First-principles data

Calculations on LaSc₄InN₆ (lanthanum scandium indium nitride) (C2/m) with GGA-PBEsol yield a cell volume of 303.3 Å³ and a number of atoms in the cell of 24.
With SG4, we obtain for MoRu₃Ge₂ (molybdenum ruthenium germanide) (P4/mmm) a cell volume (Z = 1) of 82.34 Å³.
Calculations on the Ti-W-Mn compound Ti₄WMn₅ (P4/mmm) with r²SCAN yield a unit-cell volume of 133.9 Å³ and a number of formula units Z of 1.
With r²SCAN, we obtain for NdCuO₂ (neodymium copper oxide) (P6₃/mmc) a volume of the unit cell (Z = 2) of 137.7 Å³.
With PBE+U, we obtain for K3MnCu2F9 (P4/mmm) a volume of the unit cell of 213.3 Å³ and a number of formula units Z of 1.
Calculations on Rb₄K₂AsBi (P3m1) with GGA-PBEsol yield a volume of the conventional unit cell (8 atoms) of 354.5 Å³.
Calculations on Ta₂Ru₂SiGe (Pm) with r²SCAN yield a cell volume V of 90.72 Å³ and a number of atoms in the cell of 6.
With HSE06+D3(BJ), we obtain for ZrPtS₄ (zirconium platinum sulfide) (Cm) a unit-cell volume (12 atoms) of 226.7 Å³.
With LDA, we obtain for the Rh-Cu compound RhCu (P3m1) a unit-cell volume of 49.30 Å³ and a number of atoms in the cell of 4.
With r2SCAN+rVV10, we obtain for Hf₃S₃Se₂Te (Cm) a cell volume (Z = 2) of 446.2 Å³ and a volume per atom of 24.79 Å³.
Calculations on YRh₂As₂ (yttrium rhodium arsenide) (P4/nmm) with r²SCAN yield a cell volume of 176.2 Å³ and a number of formula units Z of 2.
With r²SCAN, we obtain for Y₄CdS₂ (yttrium cadmium sulfide) (Cmcm) a unit-cell volume of 701.4 Å³ and a number of atoms in the cell of 28.